DFT results

DFT-r2SCAN gives MnIrGe₂ (space group C2/m) a nearest neighbours (Mn–Ge) of 2.48 Å and a nearest neighbours (Ir–Ge) of 2.55 Å.
DFT-r2SCAN predicts that Tl₂ZrW₃O₁₂ (space group C2) has an energy of formation of -2.36 eV per atom.
r2SCAN with HSE06 band edges predicts that iron incorporated on the magnesium sublattice in beta-MgMoO₄ (space group C2/m) (lattice site 4i, frac. coords [0.2, 0, 0.36]) has an emission width at 300 K (hole capture at charge 0) of 0.58 eV.
r2SCANh predicts that Zn3MoN4 (space group Pmn21) has an energy of formation of -0.36 eV per atom.
r2SCAN+U predicts that MnB₂S₄O₁₆ (space group P2₁/c) has an energy above hull of 0.0 meV/atom and a density of 2.71 g/cm³.
r2SCAN+rVV10 predicts that K₃OBr (space group P4/mbm) has an energy of formation of -1.52 eV per atom.
BEEF-vdW predicts that MgMnSi(100) (space group P4/nmm) (7.6 Å thick film) has a density of states within about 0.2 eV of the Fermi level of 0.619 states/eV per atom, a spin polarisation near the Fermi level of -5.33 % and a largest spin moment on one atom of 2.729 μB.
DFT (LDA) gives BaAuInGe₂ (space group I4mm) a volume of 23.3 Å³ per atom.
mBEEF predicts that NpPd₂Ge₂(100) (space group I4/mmm) (4.1 Å thick film) (remark: doubtful: it includes the strain energy of another functional's geometry) has a surface energy of 1.21 J/m².
DFT-r2SCAN predicts that half-Heusler NbCoGe has a shear modulus of 108 GPa, a Young's modulus of 274 GPa, a Poisson ratio of 0.27, a density of 8.18 g/cm³, a hydrostatic bulk modulus of 195 GPa and a universal anisotropy index of 0.00.
HSE12s+SOC gives LaPtPdIn (space group R3m) a density of states within about 0.2 eV of the Fermi level of 0.453 states/eV per atom and a mean Fermi velocity of 6.267 10⁵ m/s.
DFT-r2SCAN gives Hf₂Ir₆B (space group Fm3̄m) a field gradient Vzz (Hf) of 0.00 ×10²¹ V/m² and a field gradient Vzz (B) of 0.00 ×10²¹ V/m².
DFT-PBEsol gives Cd₄HgS₄Te (space group Cm) an energy of formation of -0.48 eV per atom.
r2SCAN shifted to the HSE06 gap gives RuOF (space group P4₂/m) a calculated onset above band gap of 0.00 eV, an onset of direct absorption at 10 per μm of 1.79 eV, a direct absorption at 589 nm of 28 per μm and an efficiency of an ideal solar cell 0.5 μm thick by direct absorption of 27.5 %.
DFT-HSE06 predicts that Hf₂TiN₂ (space group R3̄m) (strained +3.38% in shear between [0001] and [11̄00]) has a calculated band gap of 0.00 eV.
DFT-r2SCAN gives YbPdH₃ (space group Pm3̄m) an energy of formation of -0.57 eV per atom.
r2SCAN+U gives LaMnCrO₆ (space group P3̄1c) an elastic constant (C11) of 281 GPa, an elastic constant (C12) of 139 GPa, an elastic constant (C13) of 98.0 GPa, an elastic constant (C33) of 195 GPa, an elastic constant (C44) of 49.7 GPa and an elastic constant (C15) of 30.5 GPa.
DFT (LDA) predicts that the (100) surface of SnGeSSe (space group Pmmn) (8.0 Å film) has a surface electron affinity of 4.03 eV.
HSE06 + spin-orbit coupling predicts that holes in Cd₂SnSiAs₄ (space group I4̄) has a Seebeck coefficient at 300 K (doping 1e+18 per cm³) of 438 μV/K, a Seebeck coefficient at 300 K (doping 1e+19 per cm³) of 256 μV/K, a Seebeck coefficient at 300 K (doping 1e+20 per cm³) of 121 μV/K and a Seebeck coefficient at 300 K (doping 1e+21 per cm³) of 44 μV/K.
r2SCAN+rVV10 gives Tl₂CeU₂Se₆ (space group C2/m) a calculated whole band gap of the insulating spin of 2.34 eV.
DFT-r2SCAN gives Pd₉AuIn₂ (space group P4/mmm) a states at the Fermi level per eV per atom of its element (Pd 4d) of 0.83, a states at the Fermi level per eV per atom of its element (Au 5d) of 0.17, a states at the Fermi level per eV per atom of its element (In 5s) of 0.13 and a states at the Fermi level per eV per atom of its element (In 5p) of 0.14.
r2SCAN+rVV10 gives Sr₄CaY₃Te₈ (space group R3̄m) a states at the Fermi level of 0.40 per eV per atom.
r2SCAN+rVV10 gives Ni₃GeTe₂ (space group P6₃/mmc) a volume of 18.1 Å³ per atom.
r2SCAN + spin-orbit coupling gives Sr₃FeN₃ (space group P6₃/m) an orbital moments (spins along c, Fe) of -0.008 μB.